First-principles data

formula	space group	functional	result
hexagonal TiRu₃B₂	P-62m	r²SCAN	cell volume V (Z = 3) 203.4 Å³; volume per atom 11.30 Å³
Y2C2I	C2/c	r²SCAN	cell volume 416.2 Å³; number of formula units Z 4; volume per atom 20.81 Å³